DFT results

Within HSE06, silicon(IV) selenide (#115) is found to have a computed layer band gap of 2.02 eV.

Within HSE06, zinc molybdenum oxide (#15) is found to have a computed layer band gap of 4.51 eV.